crystal; space group; functional; remark; result
titanium vanadium oxide (TiVO4); C222_1, orthorhombic; r2SCAN+U; -; total magnetic moment 1.00 μB per formula unit
manganese antimonide; P6_3/mmc, hexagonal; rev-vdW-DF2; -; total magnetic moment 2.77 μB per formula unit
Zr3B4N; R-3m, rhombohedral; DFT-PBEsol; -; magnetic moment 0.00 μB/formula unit
intermetallic Ca2ZrMnBi4; P-4m2, tetragonal; RPBE; another spin order may be lower; net magnetisation 3.00 μB per formula unit
cubic perovskite calcium ferrate(IV); -; DFT (LDA); -; net moment per formula unit 3.09 μB
intermetallic NaLiPtSn; F-43m, cubic; DFT-r2SCAN; -; magnetic moment 0.00 μB/formula unit
sodium palladium boride (NaPd3B); Pm-3m, cubic; DFT-r2SCAN; -; net moment per formula unit 0.00 μB
cesium rubidium lead fluoride (CsRbPb2F6); Amm2, orthorhombic; DFT-r2SCAN; -; magnetic moment 0.00 μB per formula unit
FeCo2Ni5; Cmmm; DFT-HSE06; another spin order may be lower; net magnetic moment 10.91 μB/formula unit
rubidium potassium gold sulfide (RbKAu2S6); C2, monoclinic; r2SCAN+rVV10; -; magnetic moment per formula unit 0.00 μB
Mg2Si2Sb3P; C2, monoclinic; r2SCANh; -; magnetic moment 0.00 μB/formula unit
gadolinium yttrium indium oxide (GdYIn2O6); Cm, monoclinic; DFT-PBEsol; another spin order may be lower; total spin moment 7.0 μB/formula unit
Ni6Ga3GeAs2; Pmn2_1, orthorhombic; DFT-r2SCAN; -; total spin moment 0.00 μB per formula unit
titanium silicide (Ti3Si2); P6_3mc, hexagonal; DFT (LDA); -; total spin moment 0.00 μB/formula unit
Pd5C3Bi; Amm2, orthorhombic; DFT-r2SCAN; -; magnetic moment per formula unit 0.00 μB
bismuth manganese indium oxide (BiMnInO5); Pbam, orthorhombic; r2SCAN+U; -; net moment per formula unit 0.00 μB
MnZnSSe; Cm, monoclinic; DFT (LDA); -; total spin moment 0.00 μB/formula unit
barium magnesium oxide (Ba3MgO4); P-6m2, hexagonal; DFT-r2SCAN; -; magnetic moment per formula unit 0.00 μB
hafnium oxide (Hf4O); P-3m1, trigonal; DFT-PBEsol; -; total spin moment 0.00 μB per formula unit
P3-NaVS2; -; DFT-r2SCAN; not the ground state; magnetic moment 2.0 μB per formula unit
L12 VPd3; -; DFT-r2SCAN; other calculations of this phase find no net moment; net moment per formula unit 1.45 μB
lithium iridium silicide (Li2IrSi3); P6_3/mmc, hexagonal; r2SCAN+rVV10; -; net magnetic moment 0.00 μB per formula unit
magnesium lanthanum vanadium oxide (MgLa2VO6); R-3, rhombohedral; DFT-HSE06; -; total magnetic moment 1.0 μB per formula unit
Mn4CoGeC2; Fmm2, orthorhombic; DFT-PBE; another spin order may be lower; net magnetic moment 0.98 μB per formula unit
barium manganese silver arsenide (BaMnAgAs2); I-4m2, tetragonal; DFT-r2SCAN; -; magnetic moment 4.0 μB per formula unit
Ag2InGaTe4; I-4; r2SCAN+rVV10; -; magnetic moment 0.00 μB per formula unit
Ba2NiTeO6; Fm-3m, cubic; DFT-r2SCAN; not the ground state; magnetic moment 2.0 μB per formula unit
lithium scandium neptunium sulfide (Li2ScNpS4); P2/m, monoclinic; DFT-r2SCAN; -; total magnetic moment per formula unit 4.0 μB
europium copper arsenide (EuCuAs); P6_3/mmc, hexagonal; DFT-r2SCAN; -; total magnetic moment 7.00 μB per formula unit
manganese palladium platinum oxide (MnPdPtO6); P312, trigonal; DFT-HSE06; another spin order may be lower; magnetic moment 3.00 μB/formula unit
manganese telluride (MnTe3); P2_1/m, monoclinic; MS1; another spin order may be lower; magnetic moment per formula unit 2.55 μB
intermetallic Li4Sc5Pd4; I4/mmm, tetragonal; DFT-PBE; -; magnetic moment 0.00 μB/formula unit